Calculated properties

Crystal & Symmetry & Functional & Result \\
\hline
cubic Cu3P & Pm-3m, No. 221 & DFT (r2SCAN) & conventional cell volume 81.79 Å³; number of formula units Z 1 \\
trigonal Tl3InSb2Te2Se4 & P3m1, No. 156 & DFT (r2SCAN) & conventional cell volume (Z = 1) 360.2 Å³ \\
orthorhombic Nb6RhPt5 & Immm, No. 71 & DFT (r2SCAN) & conventional cell volume (Z = 2) 385.2 Å³ \\
trigonal Sc8B8N3Br & P3m1, No. 156 & DFT (r2SCAN) & conventional cell volume (20 atoms) 227.6 Å³; volume per atom 11.38 Å³ \\
rhombohedral ordered Sn0.5Ge0.125Si0.375 & R3m, No. 160 & DFT (r2SCAN) & conventional cell volume (hexagonal axes) 661.1 Å³; number of atoms in the cell 24; volume per atom 27.54 Å³ \\
Hf6SiGe5 & C2 & GAM & conventional cell volume 418.9 Å³; number of atoms in the cell 24 \\
trigonal Ga3P2As & P3m1, No. 156 & r²SCAN+D3(BJ) & conventional cell volume (6 atoms) 126.2 Å³ \\
cubic Sr2ZrTiO6 & Fm-3m, No. 225 & DFT-PBE & conventional cell volume 536.0 Å³; number of atoms in the cell 40 \\
orthorhombic Fe2Co2PdNi3 & Pmm2, No. 25 & MACE-MPA-0 (machine-learned potential) & conventional cell volume 95.32 Å³; number of formula units Z 1; volume per atom 11.92 Å³ \\
Sn3Si5C4Ge4 & Pm & PET-OMat-S (machine-learned potential) & conventional cell volume 281.4 Å³; number of formula units Z 1 \\
tetragonal Y3Ru2Au & P4/mmm, No. 123 & DFT (r2SCAN) & conventional cell volume (Z = 1) 124.1 Å³; volume per atom 20.68 Å³ \\
cubic ordered Hg1.5Zn1.5P2 & P-43m, No. 215 & DFT-PBE & conventional cell volume 218.6 Å³; number of atoms in the cell 10 \\
triclinic Li4SnSiS6 & P1, No. 1 & hybrid DFT (HSE06) & conventional cell volume 249.5 Å³; number of formula units Z 1; volume per atom 20.79 Å³ \\
tetragonal CrTaO4 & I41md, No. 109 & DFT (r2SCAN) & conventional cell volume 260.6 Å³; number of atoms in the cell 24 \\
InAlTe2 & Cm & PET-OMAD-S (machine-learned potential) & conventional cell volume 471.9 Å³; number of atoms in the cell 16 \\
wolframite-type MgWO4 & P2/c, No. 13 & DFT (r2SCAN) & conventional cell volume (12 atoms) 131.2 Å³ \\
InAl3P2As2 & Pmm2 & GFN1-xTB (tight binding) & conventional cell volume 181.3 Å³; number of formula units Z 1; volume per atom 22.66 Å³ \\
RhNiCu3Al5 & P4mm & DFT (r2SCAN) & conventional cell volume 127.5 Å³; number of formula units Z 1 \\
cubic SrF2 & - & AM05 & conventional cell volume 194.6 Å³; number of formula units Z 4 \\
orthorhombic Fe2CoNi & Cmmm, No. 65 & EAM (force field) & conventional cell volume 90.93 Å³; number of atoms in the cell 8 \\
tetragonal MgHfO3 & P4mm, No. 99 & PBEsol+U & conventional cell volume 67.36 Å³; number of atoms in the cell 5 \\
cubic Ta3TiC4 & Pm-3m, No. 221 & PET-OMAD-S (machine-learned potential) & conventional cell volume 85.56 Å³; number of atoms in the cell 8 \\
ZrTa2Ru3 & P4/mmm & DFT (r2SCAN) & conventional cell volume (Z = 1) 98.40 Å³; volume per atom 16.40 Å³ \\
monoclinic ZnAl2ZrN4 & Pm, No. 6 & PET-MAD-S 1.6+D3(BJ) (machine-learned potential) & conventional cell volume (8 atoms) 94.86 Å³ \\